We ran r2SCAN+rVV10 on C20H22F4I2N4O2 (P-1) and found that its volume is 10 Å³/atom.

When ordered Ba0.25Sr0.5Ca0.25S (P2/m, No. 10) is calculated with PET-MAD-S 1.6+D3(BJ) (machine-learned potential), the shear modulus (Hill average) is 34.46 GPa, the Young's modulus (Hill average) is 85.21 GPa, the Poisson's ratio (Hill average) is 0.236, the longitudinal speed of sound in a polycrystal is 5.247 km/s, the transverse speed of sound in a polycrystal is 3.083 km/s and the elastic Debye temperature is 336.9 K.